First-principles data

monoclinic NbTeI₃ (P2/c, #13), temperature: 600, bands: hse06, carriers: electrons, doping: 19 by perturbation theory (r2SCAN) -> high-frequency dielectric constant ε_∞ used in the AMSET calculation 7.7